First-principles data

With r²SCAN, we obtain for SrAu<sub>2</sub>P<sub>4</sub> in Fddd (temp. 600 K) a median speed (heat carriers along the best direction) of 1.5 km/s and a median lifetime (heat carriers along the best direction) of 1.9 ps. With r²SCAN, we obtain for Ca<sub>2</sub>BiO<sub>2</sub>(AsO<sub>4</sub>) in Cmc2<sub>1</sub> (temp. 600 K) a median speed (heat carriers along the best direction) of 1.9 km/s and a median lifetime (heat carriers along the best direction) of 2.7 ps. With r2SCAN+U, we obtain for NiInGaF<sub>6</sub> in P312 (temp. 300 K) a median speed (heat carriers along the best direction) of 1.5 km/s and a median lifetime (heat carriers along the best direction) of 1.4 ps. With r2SCAN+U, we obtain for CaMo2O4 in Pmmn (at 300 K) a median speed (heat carriers along the best direction) of 2.8 km/s and a median lifetime (heat carriers along the best direction) of 12 ps. Calculations on CuO₈W₂Y in P2/c (at 300 kelvin) with r²SCAN yield a median speed (heat carriers along the worst direction) of 1.3 km/s and a median lifetime (heat carriers along the worst direction) of 3.8 ps. Calculations on MnBr<sub>2</sub> in P-3m1 (temp. 300 K) with r2SCAN+U+rVV10 yield a median speed (heat carriers along the best direction) of 1.6 km/s and a median lifetime (heat carriers along the best direction) of 5.2 ps. Calculations on SrSO<sub>4</sub> in P2<sub>1</sub>/c (temp. 600 K) with r²SCAN yield a median speed (heat carriers) of 2.6 km/s and a median lifetime (heat carriers) of 1.3 ps. With r²SCAN, we obtain for BaNdCuO<sub>2</sub>(BO<sub>3</sub>) in P4bm (temp. 300 K) a median speed (heat carriers along the worst direction) of 2.2 km/s and a median lifetime (heat carriers along the worst direction) of 11 ps. With r²SCAN, we obtain for SrBiO2I in Cmcm (at 300 K) a median speed (heat carriers along the worst direction) of 1.2 km/s and a median lifetime (heat carriers along the worst direction) of 23 ps. Calculations on InP2S6 in R3 (at 300 K) with r2SCAN+rVV10 yield a median speed (heat carriers along the best direction) of 1.9 km/s and a median lifetime (heat carriers along the best direction) of 15 ps. With r²SCAN, we obtain for Ca4(CN2)N2 in Pnma (at 300 K) a median speed (heat carriers along the worst direction) of 2.4 km/s. Calculations on CaAs<sub>2</sub> in P2<sub>1</sub>/m (temp. 300 K) with r²SCAN yield a median speed (heat carriers along the worst direction) of 1.5 km/s and a median lifetime (heat carriers along the worst direction) of 12 ps. With r²SCAN, we obtain for LiCrS<sub>2</sub> in P-3m1 (temp. 300 K) a median speed (heat carriers along the worst direction) of 1.7 km/s and a median lifetime (heat carriers along the worst direction) of 5.3 ps. Calculations on ZrRuI6 in P31m (at 600 K) with r2SCAN+rVV10 yield a median speed (heat carriers along the best direction) of 1.5 km/s and a median lifetime (heat carriers along the best direction) of 4.8 ps. Calculations on Sr2YGaS5 in Cmc21 (at 600 K) with r²SCAN yield a median speed (heat carriers along the best direction) of 1.7 km/s and a median lifetime (heat carriers along the best direction) of 2.8 ps. Calculations on BaAu<sub>2</sub>SiS<sub>4</sub> in I222 (temp. 600 K) with r2SCAN+rVV10 yield a median speed (heat carriers along the best direction) of 1.2 km/s and a median lifetime (heat carriers along the best direction) of 4.2 ps. Calculations on MgFeP<sub>2</sub>O<sub>7</sub> in P-1 (temp. 300 K) with r2SCAN+U yield a median speed (heat carriers along the best direction) of 2.6 km/s and a median lifetime (heat carriers along the best direction) of 8.8 ps. With r2SCAN+rVV10, we obtain for CoNb<sub>2</sub>S<sub>6</sub> in P-1 (temp. 600 K) a median speed (heat carriers along the worst direction) of 1.6 km/s and a median lifetime (heat carriers along the worst direction) of 19 ps. Calculations on KLaS<sub>2</sub> in R-3m (temp. 300 K) with r2SCAN+rVV10 yield a median speed (heat carriers along the best direction) of 1.8 km/s and a median lifetime (heat carriers along the best direction) of 8.9 ps. With r2SCAN+rVV10, we obtain for YPSe<sub>3</sub>S in P-1 (temp. 600 K) a median speed (heat carriers along the best direction) of 1.5 km/s and a median lifetime (heat carriers along the best direction) of 6.2 ps. Calculations on In<sub>4</sub>S<sub>3</sub> in Pnnm (temp. 300 K) with r2SCAN+rVV10 yield a median speed (heat carriers along the best direction) of 1.1 km/s and a median lifetime (heat carriers along the best direction) of 4.7 ps. With r2SCAN+U+rVV10, we obtain for γ-FeO(OH) in Cmc21 (at 600 K) a median speed (heat carriers along the best direction) of 3.6 km/s and a median lifetime (heat carriers along the best direction) of 5.3 ps. With r2SCAN+U, we obtain for MgNiCo<sub>3</sub>O<sub>8</sub> in R-3m (temp. 600 K) a median speed (heat carriers along the best direction) of 3.4 km/s and a median lifetime (heat carriers along the best direction) of 4.6 ps. Calculations on Sn<sub>3</sub>IrS<sub>8</sub> in C2/m (temp. 600 K) with r2SCAN+rVV10 yield a median speed (heat carriers along the worst direction) of 1.1 km/s and a median lifetime (heat carriers along the worst direction) of 39 ps.